{"formula": "diantimony tritelluride (Sb2Te3)", "sg": "#164", "case": "temperature: 300, bands: hse06, carriers: holes, doping: 19", "xc": "AMSET without the carriers' screening of phonons (r²SCAN's bands fitted to HSE06's, with spin-orbit coupling)", "Seebeck coefficient with 10¹⁹ holes per cm³ at 300 K by AMSET [μV/K]": 94, "peak power factor with holes at 300 K by AMSET [μW/(cm K²)]": 4.0, "peak power factor with holes at 300 K by AMSET along the best axis [μW/(cm K²)]": 4.8, "ratio of the best axis's peak power factor with holes at 300 K by AMSET to the worst axis's at that doping": 2.0, "peak figure of merit with holes at 300 K for an assumed lattice": 0.11}